Simulation summary

According to PBEsol, Ta3Hf2N5 in R-3m, no. 166 has a unit cell volume (hexagonal axes, Z = 3) of 324.1 Å³ and a volume per atom of 10.80 Å³.
According to HSE06, CV2 in P-3m1 has a unit cell volume of 31.46 Å³ and a number of formula units Z of 1.
At the optB88-vdW level, InNiTlF6 in P312, no. 149 shows a unit cell volume of 151.7 Å³ and a number of formula units Z of 1.
According to MACE-MPA-0 (machine-learned potential), TiAl2CaO6 in P4/mmm, no. 123 has a unit cell volume (10 atoms) of 97.93 Å³.
At the PBE+U level, NiMnK2F7 in Imma, no. 74 shows a unit cell volume (Z = 4) of 656.5 Å³.
At the PBEsol level, AlW in Fd-3m, no. 227 shows a unit cell volume (16 atoms) of 238.7 Å³.
According to PBE+D3(BJ), VSn2S3Se3 in P3m1 has a unit cell volume of 197.5 Å³ and a number of atoms in the cell of 9.
According to r²SCAN, ordered Ba1.5Sr0.5CuSe2 in P1, no. 1 has a unit cell volume (80 atoms) of 2420 Å³.
According to r2SCAN+D3(BJ), AgZr2Sc2 in I4/mmm, no. 139 has a unit cell volume of 216.4 Å³, a number of atoms in the cell of 10 and a volume per atom of 21.64 Å³.
At the r2SCAN+U level, PuPdNiO6 in P-31c, no. 163 shows a unit cell volume of 207.2 Å³ and a number of atoms in the cell of 18.
At the r2SCAN+rVV10 level, InAuPbO5 in Ccce, no. 68 shows a unit cell volume (64 atoms) of 771.2 Å³.
According to PBEsol, CaGeN2 in Pna21 has a unit cell volume (Z = 4) of 215.2 Å³.